Calculated properties

* Ta2CrS6 (C2/m): r2SCAN+rVV10 theoretical energy gap including spin-orbit interaction 0.00 eV
* Cu3Sb0.25As0.75S4 (I-42m), randomly mixed alloy: HSE06 theoretical energy gap including spin-orbit interaction 0.64 eV, theoretical smallest direct band-gap energy E_g,dir 0.75 eV, theoretical band gap bowing parameter 0.05 eV
* Au2MgBa8 (C2/m): r²SCAN theoretical energy gap including spin-orbit interaction 0.00 eV
* ordered TiTa0.8Nb0.2 (C2/m): r²SCAN theoretical energy gap including spin-orbit interaction 0.00 eV
* AuGeSb2 (I-42d): r2SCAN+rVV10 theoretical energy gap including spin-orbit interaction 0.00 eV
* Cr2Te3 (R-3): r2SCAN+rVV10 theoretical energy gap including spin-orbit interaction 0.00 eV
* Ba6Ag2Au (P21/c): r²SCAN theoretical energy gap including spin-orbit interaction 0.00 eV
* Mg2Hf3Zr2 (Cmmm): r²SCAN theoretical energy gap including spin-orbit interaction 0.00 eV